Computed values

We ran DFT-r2SCAN on GaPdSr in #187 and found that its ωp is 5.55 eV, its root-mean-square Fermi velocity is 6.40 ×10⁵ m/s, its ρ·λ is 11.9 ×10⁻¹⁶ Ω m², its minimum plasma energy ħω_p is 4.24 eV, its maximum plasma energy ħω_p is 6.10 eV and its ρ0λ along the best axis is 10.6 ×10⁻¹⁶ Ω m². When Ca2RhSb2 in #12 is calculated with r2SCAN+rVV10, the ωp is 2.67 eV, the root-mean-square Fermi velocity is 3.91 ×10⁵ m/s, the ρ·λ is 28.9 ×10⁻¹⁶ Ω m², the minimum plasma energy ħω_p is 2.20 eV, the maximum plasma energy ħω_p is 3.31 eV and the ρ0λ along the best axis is 21.6 ×10⁻¹⁶ Ω m². When Ag4AlBaMg2 in #166 is calculated with DFT-r2SCAN, the ωp is 5.04 eV, the root-mean-square Fermi velocity is 6.23 ×10⁵ m/s, the ρ·λ is 13.9 ×10⁻¹⁶ Ω m², the minimum plasma energy ħω_p is 3.69 eV, the maximum plasma energy ħω_p is 5.59 eV and the ρ0λ along the best axis is 11.8 ×10⁻¹⁶ Ω m². We ran DFT-r2SCAN on PPtZr2 in #11 and found that its ωp is 2.93 eV, its root-mean-square Fermi velocity is 3.70 ×10⁵ m/s, its ρ·λ is 23.5 ×10⁻¹⁶ Ω m², its minimum plasma energy ħω_p is 1.90 eV, its maximum plasma energy ħω_p is 4.14 eV and its ρ0λ along the best axis is 13.1 ×10⁻¹⁶ Ω m². When HfMo14Ta in #65 is calculated with DFT-r2SCAN, the ωp is 6.97 eV, the root-mean-square Fermi velocity is 7.85 ×10⁵ m/s, the ρ·λ is 8.52 ×10⁻¹⁶ Ω m², the minimum plasma energy ħω_p is 6.52 eV, the maximum plasma energy ħω_p is 7.24 eV and the ρ0λ along the best axis is 7.86 ×10⁻¹⁶ Ω m². When AuNi14Rh in #38 is calculated with DFT-r2SCAN, the ωp is 5.10 eV, the root-mean-square Fermi velocity is 3.48 ×10⁵ m/s, the ρ·λ is 8.85 ×10⁻¹⁶ Ω m², the minimum plasma energy ħω_p is 4.46 eV, the maximum plasma energy ħω_p is 5.54 eV and the ρ0λ along the best axis is 7.52 ×10⁻¹⁶ Ω m².